DFT results

| Crystal | Space group | Method | Result |
|---|---|---|---|
| Ge2Sc2Te5 | Cm | GGA-PBE | unit cell volume 531.0 Å³; number of formula units Z 2 |
| Sc6MnZnN2 | R32 | GGA-PBEsol | unit cell volume (hexagonal axes, 30 atoms) 490.8 Å³ |
| NaAuF4 | I4/mcm | SevenNet-l3i5 (machine-learned potential) | volume of the unit cell (Z = 4) 356.2 Å³; volume per atom 14.84 Å³ |
| RhIn | R-3m | r2SCAN meta-GGA | unit cell volume (hexagonal axes, Z = 3) 99.17 Å³ |
| ordered MgAg2Sn0.5Ge0.5Se4 | C2 | GGA-PBEsol | unit cell volume (32 atoms) 830.6 Å³ |
| Mn2Fe3Al3 | Immm | r2SCAN meta-GGA | cell volume 210.2 Å³; number of formula units Z 2 |
| SrSn2S3 | I4/mmm | DFT-LDA | volume of the unit cell (12 atoms) 288.6 Å³ |
| ReRh2 | Cmcm | DFT-LDA | volume of the unit cell 162.4 Å³; number of atoms in the cell 12 |
| ZnSe | R3m | Stillinger-Weber (force field) | unit-cell volume (hexagonal axes) 683.2 Å³; number of formula units Z 15 |
| NaLi3H8O4Cl4 | C2/m | GGA-PBE | conventional cell volume (40 atoms) 495.6 Å³ |
| HfAg2 | P6/mmm | r²SCAN+SOC | cell volume V (3 atoms) 54.87 Å³ |
| δ-TaN | - | LAK | cell volume V 87.42 Å³; number of formula units Z 4 |